Calculated properties

Ba4Bi3HgO12 (R-3c) was studied in r²SCAN+rVV10, where its lowest plasma energy E$_p$ over electric-field directions equals 2.63 eV, its plasma frequency anisotropy ω$_p$,mid/ω$_p$,max along the principal axes equals 0.96, its α$_{sol}$ (flat surface) equals 77 %, its visible light transmittance of a film 200 nm thick equals 8 %, its LSPR quality factor −ε′/ε″ (λ = 555 nm) equals 0.00 and its reflectivity R(λ = 555 nm) equals 17 %.
W$_{12}$O$_{32}$N (Amm2) (wavelength: 555, thickness: 200) was studied in DFT-r2SCAN, where its lowest plasma energy E$_p$ over electric-field directions equals 0.63 eV, its plasma frequency anisotropy ω$_p$,mid/ω$_p$,max along the principal axes equals 0.78, its width of the transparency window above the lowest plasmon equals 0.40 eV, its reflectivity R(λ = 555 nm) equals 9 %, its LSPR quality factor −ε′/ε″ (λ = 555 nm) equals 0.00 and its L* equals 38.